Computed values

P42/nmc ZrO2(100) on Ia-3 Dy2O3(110) was studied in r2SCAN+rVV10 with HSE06 band edges (remark: 4f levels left out), where its valence band step from Dy2O3 to ZrO2 equals 0.0645 eV and its conduction band step from Dy2O3 to ZrO2 equals 0.265 eV.